DFT results

PdPt12Sn3 (P4/mmm)
functional: r²SCAN
⟨q_Bader⟩(Pd): 0.16 e
⟨q_Bader⟩(Pt): -0.33 e
⟨q_Bader⟩(Sn): 1.26 e

orthorhombic YPtAl3 (Pnma, No. 62)
functional: r²SCAN
reflectivity at 450 nm: 46 %
reflectivity at 550 nm: 51 %
reflectivity at 633 nm: 52 %
reflectivity at 650 nm: 52 %

monoclinic OsSbSe (P21/c, No. 14), at 300 K
functional: r²SCAN
frequency below which phonons contribute 50% of κL in 100 nm grains: 90 1/cm
frequency below which phonons contribute 90% of κL in 100 nm grains: 155 1/cm

C6H6N9Na3O3 (P-62c)
functional: r²SCAN+rVV10
electron density-of-states effective mass: 15 m_e
Nc at 300 K: 1.5e+21 cm⁻³
CB1–CB2 separation: 0.00 eV
mh*: 13 m_e
hole DOS effective mass: 13 m_e
300 K effective density of valence-band states NV: 1.1e+21 cm⁻³

tetragonal Zn5Al2S8 (I-4m2, No. 119), positive charge carriers (holes)
functional: HSE06 + spin-orbit coupling
(PF/τ)_max (300 K): 20 ×10¹⁰ W/(m K² s)
(PF/τ)_max (600 K): 39 ×10¹⁰ W/(m K² s)
(PF/τ)_max (900 K): 48 ×10¹⁰ W/(m K² s)

tetragonal CaNiRhSi2 (I-4m2, No. 119)
functional: r²SCAN
modulus of elasticity in shear: 64.5 GPa
E: 164 GPa
Poisson's ratio (μ): 0.27
density: 5.40 g/cm^3
bulk modulus B: 121 GPa
universal elastic anisotropy index: 0.26

Ni3Sn4(100) deposited on triclinic HfZrO4(001) [baddeleyite (001)]
functional: r²SCAN+rVV10
minimum atom–atom distance between film and substrate: 1.87 angstrom
interface dipole barrier: 0.190 eV

Cu2HgSnSe2S2 (Fmm2)
functional: r²SCAN
total DOS at the Fermi energy calculated with SOC: 0.013 per eV per atom